DFT (r2SCAN) gives LaNiIrAs2 (space group P4/nmm) an E_hull of 8 meV/atom, a cohesive energy of 5.20 eV per atom, an electronic density of states at the Fermi level N(EF) of 0.47 per eV per atom, a bare electronic specific heat coefficient γ of 5.55 mJ/(mol K²), a D_calc of 9.88 g/cm^3 and a formation energy per atom including spin-orbit coupling of -0.902 eV per atom.